tetragonal SnPtPd2 (space group #123); DFT-HSE06; volume of the conventional unit cell (Z = 1): 64.05 Å³; volume per atom: 16.01 Å³
hexagonal MnSe (space group #194); PBE+rVV10L (remark: not the ground state); volume of the conventional unit cell: 74.57 Å³; number of formula units Z: 2
ScRuP (space group P-62m); DFT-r2SCAN; volume of the conventional unit cell (9 atoms): 134.0 Å³; volume per atom: 14.89 Å³
Sr2NbTiO6 (space group I4/m); DFT-PBE; volume of the conventional unit cell: 258.4 Å³; number of atoms in the cell: 20
rhombohedral In2MgSe4 (space group #166); rev-vdW-DF2; volume of the conventional unit cell (hexagonal axes, Z = 3): 580.2 Å³
monoclinic Ge2BiSbSe5 (space group #8); PET-MAD-S 1.6 (machine-learned potential); volume of the conventional unit cell: 496.5 Å³; number of atoms in the cell: 18
CaO (space group Cmcm); DFT-HSE06; volume of the conventional unit cell: 348.7 Å³; number of atoms in the cell: 24
B1 LaS; DFT-PBEsol; volume of the conventional unit cell (Z = 4): 195.5 Å³; volume per atom: 24.44 Å³
Sr4BiI5 (space group C2/m); r2SCAN+rVV10; volume of the conventional unit cell (20 atoms): 879.0 Å³
Na2Ti2TeO8 (space group C2/m); DFT-r2SCAN; volume of the conventional unit cell: 1005 Å³; number of formula units Z: 6
trigonal Cm2PoS2 (space group #164); r2SCAN+rVV10; volume of the conventional unit cell: 141.8 Å³; number of atoms in the cell: 5; volume per atom: 28.36 Å³
BaCa2ZnO4 (space group Cmmm); DFT (LDA); volume of the conventional unit cell: 218.8 Å³; number of atoms in the cell: 16
V2FeW (space group P4/mmm); DFT (LDA); volume of the conventional unit cell (4 atoms): 50.27 Å³
BiAgCs2Cl6 double perovskite; rVV10; volume of the conventional unit cell: 1266 Å³; number of formula units Z: 4
cubic double perovskite NbInPb2O6; MS0; volume of the conventional unit cell: 554.2 Å³; number of formula units Z: 4
tetragonal Zn2CaBa2As2F4 (space group #139); DFT-r2SCAN; volume of the conventional unit cell: 422.8 Å³; number of formula units Z: 2